{"compound": "triclinic AlCoGdLaO6", "space_group": "P-1", "method": "r²SCAN+U", "remark": "the magnetic order is undecided", "magnetic moment [μB/formula unit]": 0.00}
{"compound": "monoclinic Y6CN2", "space_group": "C2/m", "method": "r²SCAN+rVV10", "total spin moment [μB per formula unit]": 0.00}
{"compound": "monoclinic rubidium sodium magnesium telluride RbNaMg3Te4", "space_group": "P2", "method": "r²SCAN+rVV10", "M_tot per f.u. [μ_B]": 0.00}
{"compound": "tetragonal Li-Mg-Sn compound Li2MgSn2", "space_group": "I4/mmm", "method": "r2SCAN", "net magnetic moment [μB per formula unit]": 0.00}
{"compound": "monoclinic lead sulfide PbS3", "space_group": "P2_1/m", "method": "r²SCAN+rVV10", "net magnetic moment [μB per formula unit]": 0.00}
{"compound": "monoclinic W-Cr-Ga compound WCrGa8", "space_group": "C2/m", "method": "PBEsol", "remark": "another spin order may be lower", "total spin moment per formula unit [μB]": 1.71}
{"compound": "orthorhombic Y4C2Cl5", "space_group": "Immm", "method": "r2SCAN", "magnetic moment [μB per formula unit]": 0.00}
{"compound": "tetragonal nickel oxide Ni7O8", "space_group": "P4/mmm", "method": "r²SCAN+U+rVV10", "net magnetic moment [μB/formula unit]": 0.00}
{"compound": "trigonal Pd-Co-Ni compound PdCoNi", "space_group": "P3m1", "method": "LDA", "remark": "another spin order may be lower", "total spin moment per formula unit [μB]": 2.72}
{"compound": "tetragonal lithium cobalt gallium sulfide LiCo2GaS4", "space_group": "I-42m", "method": "PBEsol+U", "total spin moment per formula unit [μB]": 0.00}
{"compound": "orthorhombic sodium titanium chromium oxide Na2TiCr2O7", "space_group": "Fmmm", "method": "r2SCAN", "remark": "another spin order may be lower", "magnetic moment per formula unit [μB]": 4.00}
{"compound": "orthorhombic Sn2Ge3PI", "space_group": "Fdd2", "method": "r2SCAN", "net magnetic moment [μB per formula unit]": 0.00}